r2SCAN+rVV10 gives monoclinic InGeS3 [No. 12] (at 300 K) a median group velocity of heat-carrying phonons along the direction of highest thermal conductivity of 2.1 km/s and a median lifetime of phonons carrying heat along the best-conducting direction of 4.0 ps. r²SCAN predicts that monoclinic AuSi7O16 [No. 5] has a bulk elastic modulus of 34 GPa.